Computed values

1. Cu2C (Fm-3m): DFT-r2SCAN crystal density 7.684 g/cm^3, average distance from each atom to its closest neighbor 2.137 Å, a 4.936 Å, average Cu-site bond length (4 nearest neighbors) 2.137 Å
2. tetragonal Al6NbZr (P4/mmm): DFT-r2SCAN crystal density 4.33 g/cm^3, energy relative to the most stable decomposition products 22 meV/atom, cohesive energy 4.69 eV per atom, total DOS at the Fermi energy 0.22 per eV per atom
3. orthorhombic Al3K3Sb4 (Pnna): DFT-r2SCAN crystal density 3.35 g/cm^3, energy relative to the most stable decomposition products 29 meV/atom, cohesive energy 2.82 eV per atom
4. rhombohedral indium oxide chloride (R3m): r2SCAN+rVV10 crystal density 5.19 g/cm^3, energy relative to the most stable decomposition products 146 meV/atom, cohesive energy 3.84 eV per atom [measured: InOCl (Pmmn): density 4.64 g/cm³]
5. TiNbNi2Al4 (Pmm2): DFT-r2SCAN crystal density 5.304 g/cm^3, average distance from each atom to its closest neighbor 2.533 Å, a 2.955 Å, lattice constant b 4.313 Å, cell parameter along the c axis 8.995 Å, average Nb-site bond length (12 nearest neighbors) 2.825 Å
6. CeS2 (Pnma): DFT-r2SCAN crystal density 5.02 g/cm^3 [measured: density 4.9 g/cm³ (orthorhombic)]
7. monoclinic lead(II) titanate (C2/m): r2SCAN+rVV10 (remark: elastically unstable) crystal density 6.57 g/cm^3 [measured: PbTiO3 (tetragonal, P4mm): density 7.94 g/cm³ (calculated from crystal structure)]
8. GaAl2MoTe6 (C2/m): r2SCAN+rVV10 crystal density 5.34 g/cm^3, energy relative to the most stable decomposition products 93 meV/atom, cohesive energy 3.50 eV per atom
9. orthorhombic RuCoSr6Si (Cmcm): DFT-r2SCAN crystal density 3.28 g/cm^3, cohesive energy 3.05 eV per atom, total DOS at the Fermi energy 0.47 per eV per atom
10. L21 GaMnNi2: DFT-PBEsol crystal density 8.63 g/cm^3, total DOS at the Fermi energy 0.64 per eV per atom [measured: density 8.14 g/cm³ (L2_1, powder, X-ray density from cell with a = 5.823 A, X-ray diffraction)]
11. melt-quenched amorphous Y0.5Zr0.5O1.75: r2SCAN+rVV10 (remark: a learned potential made the glass) volumetric mass density 5.35 g/cm^3
12. W2TaNbC4 (Pmmm): DFT-r2SCAN crystal density 13.30 g/cm^3, average distance from each atom to its closest neighbor 2.194 Å, a 3.133 Å, lattice constant b 4.406 Å, cell parameter along the c axis 6.238 Å, average W-site bond length (6 nearest neighbors) 2.208 Å
13. tetragonal TaIrO4 (I4_1md): DFT-r2SCAN crystal density 10.66 g/cm^3, average distance from each atom to its closest neighbor 1.970 Å, a 6.756 Å, cell parameter along the c axis 5.970 Å, average Ir-site bond length (6 nearest neighbors) 2.041 Å
14. monoclinic Zn2Tb3Nd (P2_1/m): DFT-r2SCAN crystal density 7.90 g/cm^3, energy relative to the most stable decomposition products 10 meV/atom, total DOS at the Fermi energy 0.44 per eV per atom
15. amorphous Hf70Mg24Lu6 oxide: r2SCAN+rVV10 (remark: a learned potential made the glass) mass per unit volume 8.488 g/cm^3, Young's modulus 143.334 GPa, mean coordination of the cations 6.113, average nearest-neighbor bond length 2.105 Å, formation energy per atom -3.582 eV per atom
16. monoclinic NbZr5C3 (C2/m): DFT-r2SCAN crystal density 6.49 g/cm^3, energy relative to the most stable decomposition products 97 meV/atom, cohesive energy 7.06 eV per atom, total DOS at the Fermi energy 0.64 per eV per atom
17. monoclinic Hf5U3C8 (C2/m): DFT-PBEsol crystal density 13.39 g/cm^3, energy relative to the most stable decomposition products 48 meV/atom, total DOS at the Fermi energy 0.74 per eV per atom
18. amorphous Ge24Te44S32: r2SCAN+rVV10 (remark: a learned potential made the glass; the alloy has partly unmixed) volumetric mass density 4.39 g/cm^3
19. AgHSe (Aem2): r2SCAN+D3(BJ) crystal density 5.193 g/cm^3, average distance from each atom to its closest neighbor 1.818 Å, a 6.771 Å, lattice constant b 5.952 Å, cell parameter along the c axis 5.961 Å, avg. 1NN shell distance (Se site) 1.471 Å
20. trigonal MoNb2O6 (P-31m), P-31m configuration, 33% heteroatomic pairs: DFT-r2SCAN crystal density 6.147 g/cm^3, average distance from each atom to its closest neighbor 1.995 Å, a 4.966 Å, cell parameter along the c axis 9.556 Å
21. orthorhombic Sc3BO6 (Pnma): DFT-r2SCAN crystal density 3.70 g/cm^3, energy relative to the most stable decomposition products 32 meV/atom, cohesive energy 7.06 eV per atom
22. monoclinic In2CoY (P2/m): DFT-r2SCAN crystal density 7.28 g/cm^3, energy relative to the most stable decomposition products 78 meV/atom, cohesive energy 3.78 eV per atom, total DOS at the Fermi energy 0.54 per eV per atom
23. monoclinic ReCd31O16Te16 (C2): DFT-r2SCAN crystal density 6.53 g/cm^3, energy relative to the most stable decomposition products 175 meV/atom, cohesive energy 2.65 eV per atom, total DOS at the Fermi energy 0.05 per eV per atom
24. Ba2BiCdO6 (R-3): DFT-r2SCAN crystal density 7.43 g/cm^3, energy relative to the most stable decomposition products 62 meV/atom, cohesive energy 4.28 eV per atom, total DOS at the Fermi energy 0.43 per eV per atom